DFT results

InIrY₂ (space group P4/mmm)
functional: DFT-r2SCAN
unit cell volume: 93.71 Å³
number of atoms in the cell: 4

P₄Ti (space group C2/m)
functional: DFT (LDA)
unit cell volume: 162.1 Å³
number of atoms in the cell: 10

CLu₂O₂Pt (space group Immm)
functional: r²SCAN+rVV10
unit cell volume (12 atoms): 170.8 Å³
volume per atom: 14.23 Å³

FePt₃ (space group Pmmm)
functional: SevenNet-l3i5 (machine-learned potential)
unit cell volume: 59.35 Å³
number of atoms in the cell: 4

Ba₂Mg₆PdZn (space group Fm3̄m)
functional: DFT-r2SCAN
unit cell volume (Z = 4): 1130 Å³
volume per atom: 28.24 Å³

C15 CaPt2 (space group Fd-3m)
functional: BLYP
unit cell volume: 482.9 Å³
number of atoms in the cell: 24

AgC₂Cs (space group P4/mmm)
functional: optB88-vdW
unit cell volume (4 atoms): 121.4 Å³

CdZn2STe2 (space group Imm2)
functional: DFT-PBEsol
unit cell volume (12 atoms): 320.4 Å³
volume per atom: 26.70 Å³

LiTaOF4 (space group P4/n)
functional: r²SCAN+rVV10
unit cell volume: 176.5 Å³
number of atoms in the cell: 14

half-Heusler PtSnTh
functional: PET-OMat-S (machine-learned potential)
unit cell volume (12 atoms): 316.6 Å³
volume per atom: 26.38 Å³

chalcopyrite zinc tin antimonide
functional: DFT-PBE
unit cell volume: 523.2 Å³
number of atoms in the cell: 16

Br₈Mn₂Na₃ (space group C2/m)
functional: r²SCAN+U+rVV10
unit cell volume: 703.6 Å³
number of atoms in the cell: 26
volume per atom: 27.06 Å³